Computed values

HSE06+SOC run on InAs0.4375P0.5625/In0.5625Ga0.4375As0.875P0.125 on InP(001) finished: electron barrier from the first layer into the second = -0.066 eV, hole barrier from the first layer into the second = -0.123 eV, calculated first layer's gap = 0.896 eV, calculated second layer's gap = 0.707 eV
HSE06+SOC run on Al0.4375Ga0.5625P–GaP heterointerface, strained to Al0.4375Ga0.5625P (001) finished: electron barrier from the first layer into the second = 0.224 eV, hole barrier from the first layer into the second = -0.272 eV, calculated first layer's gap = 2.235 eV, calculated second layer's gap = 2.187 eV
HSE06+SOC run on In0.125Al0.3125Ga0.5625N–Al0.125Ga0.875N heterointerface, strained to GaN (0001) finished: electron barrier from the first layer into the second = 0.139 eV, calculated first layer's gap = 3.24 eV, calculated second layer's gap = 3.47 eV
HSE06+SOC run on GaAs0.25P0.75–GaP heterointerface, strained to GaP (001) finished: electron barrier from the first layer into the second = 0.015 eV, hole barrier from the first layer into the second = 0.216 eV, calculated first layer's gap = 1.987 eV, calculated second layer's gap = 2.218 eV
HSE06+SOC run on In0.625Al0.375P/InP on InP(001) finished: electron barrier from the first layer into the second = -0.499 eV, hole barrier from the first layer into the second = -0.054 eV, calculated first layer's gap = 1.937 eV, calculated second layer's gap = 1.384 eV
a dielectric-dependent hybrid+SOC run on LaSc0.75Lu0.25O3/LaScO3 on BaSnO3(001) (remark: this method failed a lab check: barrier for electrons) finished: electron barrier from the first layer into the second = -0.146 eV
HSE06+SOC run on In0.25Al0.75As0.875P0.125–GaAs heterointerface, strained to GaAs (110) finished: electron barrier from the first layer into the second = -0.092 eV, hole barrier from the first layer into the second = -0.336 eV, calculated first layer's gap = 1.731 eV, calculated second layer's gap = 1.304 eV
HSE06+SOC run on In0.625Al0.375P–ZnSe heterointerface, strained to GaAs (110) (remark: this method failed a lab check: barrier for electrons) finished: electron barrier from the first layer into the second = -0.137 eV
HSE06+SOC run on CdTe–Zn0.4375Mg0.5625Te heterointerface, strained to CdTe (001) finished: electron barrier from the first layer into the second = 0.699 eV, hole barrier from the first layer into the second = 0.255 eV, calculated first layer's gap = 1.27 eV, calculated second layer's gap = 2.22 eV
a dielectric-dependent hybrid+SOC run on β-AlGaO3–β-AlIn0.25Ga0.75O3 heterointerface, strained to β-Al1.5Ga0.5O3 (010) finished: electron barrier from the first layer into the second = -0.590 eV, calculated first layer's gap = 6.500 eV, calculated second layer's gap = 5.974 eV
HSE06+SOC run on Si0.21875Ge0.78125–Ge heterointerface, strained to Si0.25Ge0.75 (001) finished: electron barrier from the first layer into the second = -0.008 eV, hole barrier from the first layer into the second = -0.226 eV, calculated first layer's gap = 0.938 eV, calculated second layer's gap = 0.704 eV
HSE06+SOC run on Si0.21875Ge0.78125–Ge0.90625Sn0.09375 heterointerface, strained to Ge (001) finished: electron barrier from the first layer into the second = -0.0198 eV, hole barrier from the first layer into the second = -0.334 eV, calculated first layer's gap = 0.813 eV, calculated second layer's gap = 0.459 eV
HSE06+SOC run on GaP–Al0.875Ga0.125P heterointerface, strained to AlP (001) finished: electron barrier from the first layer into the second = -0.463 eV, hole barrier from the first layer into the second = 0.553 eV, calculated first layer's gap = 2.149 eV, calculated second layer's gap = 2.240 eV
HSE06+SOC run on Hg0.5625Zn0.4375S–Zn0.375Cd0.625S heterointerface, strained to GaAs (001) finished: electron barrier from the first layer into the second = 0.646 eV, hole barrier from the first layer into the second = 0.382 eV, calculated first layer's gap = 1.402 eV, calculated second layer's gap = 2.430 eV
HSE06+SOC run on Al0.4375Ga0.5625As/In0.5Ga0.5P on GaAs(001) finished: electron barrier from the first layer into the second = -0.205 eV, hole barrier from the first layer into the second = 0.230 eV, calculated first layer's gap = 1.916 eV, calculated second layer's gap = 1.940 eV
HSE06+SOC run on AlP–AlAs0.5P0.5 heterointerface, strained to AlAs0.5P0.5 (110) finished: electron barrier from the first layer into the second = 0.134 eV, hole barrier from the first layer into the second = -0.213 eV, calculated first layer's gap = 2.14 eV, calculated second layer's gap = 2.06 eV
HSE06+SOC run on InAs0.3125P0.6875–In0.375Ga0.625As heterointerface, strained to InP (110) finished: electron barrier from the first layer into the second = -0.212 eV, hole barrier from the first layer into the second = -0.256 eV, calculated first layer's gap = 1.043 eV, calculated second layer's gap = 0.575 eV
HSE06+SOC run on In0.5Al0.1875Ga0.3125As/In0.1875Al0.8125As0.75Sb0.25 on InP(001) finished: electron barrier from the first layer into the second = 0.706 eV, hole barrier from the first layer into the second = -0.00571 eV, calculated first layer's gap = 0.931 eV, calculated second layer's gap = 1.63 eV
HSE06+SOC run on In0.375Ga0.625As0.8125P0.1875–Al0.8125Ga0.1875As0.75P0.25 heterointerface, strained to GaAs (001) finished: electron barrier from the first layer into the second = 0.307 eV, hole barrier from the first layer into the second = 0.588 eV, calculated first layer's gap = 1.04 eV, calculated second layer's gap = 1.93 eV
HSE06+SOC run on Al0.125Ga0.875As/GaAs0.1875P0.8125 on GaAs(001) finished: electron barrier from the first layer into the second = 0.0501 eV, hole barrier from the first layer into the second = 0.144 eV, calculated first layer's gap = 1.44 eV, calculated second layer's gap = 1.63 eV
a dielectric-dependent hybrid+SOC run on YInO3–YGaO3 heterointerface, strained to SrTiO3 (001) (remark: this method failed a lab check: barrier for electrons) finished: electron barrier from the first layer into the second = 0.648 eV
HSE06+SOC run on In0.3125Ga0.6875As–In0.625Al0.375As0.5P0.5 heterointerface, strained to InP (001) finished: electron barrier from the first layer into the second = 0.541 eV, hole barrier from the first layer into the second = 0.451 eV, calculated first layer's gap = 0.589 eV, calculated second layer's gap = 1.581 eV
HSE06+SOC run on In0.625Al0.375P/Al0.1875Ga0.8125As0.75P0.25 on GaAs(001) finished: electron barrier from the first layer into the second = -0.023 eV, hole barrier from the first layer into the second = -0.430 eV, calculated first layer's gap = 2.185 eV, calculated second layer's gap = 1.731 eV
HSE06+SOC run on InAs–GaAs0.4375Sb0.5625 heterointerface, strained to InP (001) finished: electron barrier from the first layer into the second = 0.669 eV, hole barrier from the first layer into the second = -0.295 eV, calculated first layer's gap = 0.319 eV, calculated second layer's gap = 0.693 eV